DFT results

Crystal  Symmetry  Functional  Density-of-states mass of the holes [mₑ]  Holes' distance to the next band at their edge [eV]  Holes' least distance to the next band, among the states near their edge [eV]
NaOH·2H2O  Pmm2  r2SCAN+rVV10  4.98  0.35  0.23